[r2SCAN+rVV10] C12H9Ag3As2N2O12 (P-1, No. 2): E_above_hull = 417 meV per atom, energy of cohesion = 4.69 eV atom⁻¹, volumetric mass density = 3.16 g/cm^3
[r2SCAN+rVV10] ZrF4 (Ccce, No. 68): E_above_hull = 78 meV per atom, energy of cohesion = 5.91 eV atom⁻¹, volumetric mass density = 4.63 g/cm^3; vs lab value: ZrF4 (C2/c): cohesive energy = 5.85 eV per atom (heats of formation); ZrF4 (monoclinic, C2/c): density = 4.54 g/cm³
[r2SCAN+rVV10] PtTeSe4 (C2/m, No. 12): E_above_hull = 63 meV per atom, energy of cohesion = 3.40 eV atom⁻¹, volumetric mass density = 7.15 g/cm^3, E_form (SOC) = -0.155 eV atom⁻¹
[r2SCAN+rVV10] α-NaOH: E_above_hull = 12 meV per atom, energy of cohesion = 3.56 eV atom⁻¹, volumetric mass density = 2.17 g/cm^3; vs lab value: cohesive energy = 999.75 kJ/mol, or 3.4539 eV per atom (enthalpy of atomisation at 298.15 K), density = 2.03 g/cm³
[DFT (r2SCAN)] Sr3Sc2(SeO3)6 (R-3c, No. 167): E_above_hull = 0.0 meV per atom, energy of cohesion = 4.77 eV atom⁻¹, volumetric mass density = 4.00 g/cm^3
[r2SCAN+U] Cs2UI4F2 (C2/m): E_above_hull = 46 meV per atom, volumetric mass density = 4.51 g/cm^3
[r2SCAN+rVV10] cubic Rb3Bi (Fm-3m): E_above_hull = 0.0 meV per atom, energy of cohesion = 1.74 eV atom⁻¹, volumetric mass density = 4.40 g/cm^3, E_form (SOC) = -0.468 eV atom⁻¹; vs lab value: density = 4.27 g/cm³ (cubic, X-ray density)
[DFT (r2SCAN)] Li4RhTiO6 (C2): E_above_hull = 17 meV per atom, energy of cohesion = 5.00 eV atom⁻¹, volumetric mass density = 4.31 g/cm^3
[r2SCAN+U+rVV10] Tl2Fe(SeO3)2 (C2/m, No. 12): E_above_hull = 72 meV per atom, volumetric mass density = 6.89 g/cm^3, E_form (SOC) = -0.997 eV atom⁻¹
[r2SCAN+U] perovskite NaUO3: E_above_hull = 0.0 meV per atom, volumetric mass density = 7.27 g/cm^3; vs lab value: density = 7.2 g/cm³ (orthorhombic CaTiO3 type, X-ray density, X-ray powder diffraction)
[DFT (r2SCAN)] SnWO4 (P21/c, No. 14): E_above_hull = 26 meV per atom, energy of cohesion = 5.76 eV atom⁻¹, volumetric mass density = 6.94 g/cm^3, E_form (SOC) = -1.984 eV atom⁻¹; vs lab value: SnWO4 (phase not stated): formation enthalpy = -1163 kJ/mol (298 K)
[DFT (r2SCAN)] Mg6GeO8 (Fm-3m): E_above_hull = 11 meV per atom, energy of cohesion = 5.23 eV atom⁻¹, volumetric mass density = 3.90 g/cm^3